{"compound": "rhombohedral TaLi₂SbO₆", "space_group": "R-3, rhombohedral", "method": "GGA-PBE", "average high-frequency dielectric constant": 4.652, "zero-frequency electronic refractive index (directional average)": 2.157, "refractive index difference n_e − n_o": 0.083}